Simulation summary

Formula & Space group & System & Functional & Remark & Result \\
\hline
Fe2AlSi & P4/mmm & -1.2% biaxial strain in the (100) plane & r2SCAN & - & lattice constant c 5.518 Å; density 6.526 g/cm³; mean distance to the nearest neighbour 2.375 Å; shortest distance from Al to its first shell of neighbours 2.446 Å; longest distance from Al to its first shell of neighbours 2.803 Å; strain normal to the (100) plane 0.959 % \\
RbAgBr3 & I4/m & +2% uniaxial strain along [100] & PBEsol & - & lattice constant c 10.56 Å; density 4.785 g/cm³; mean distance to the nearest neighbour 2.800 Å; shortest distance from Rb to its first shell of neighbours 3.651 Å; longest distance from Rb to its first shell of neighbours 3.862 Å; mean transverse strain -0.789 % \\
Cu$_3$Ag$_5$ & I4mm & -2% uniaxial strain parallel to [100] & r2SCAN & - & lattice constant c 15.40 Å; density 10.05 g/cm³; mean distance to the nearest neighbour 2.655 Å; shortest distance from Ag to its first shell of neighbours 2.593 Å; longest distance from Ag to its first shell of neighbours 2.956 Å; mean transverse strain 0.840 % \\
B$_7$N$_5$P$_2$ & R3m & (11$\bar{2}$0) in-plane biaxial strain of +0.75% & r2SCAN & - & lattice constant c 48.24 Å; density 3.274 g/cm³; mean distance to the nearest neighbour 1.615 Å; shortest distance from N to its first shell of neighbours 1.562 Å; longest distance from N to its first shell of neighbours 1.683 Å; strain normal to the (11-20) plane -0.319 % \\
PtO$_2$ & R$\bar{3}$m & - & HSE06+D3 & doubtful: two programs disagree under rVV10 & lattice constant c 12.98 Å \\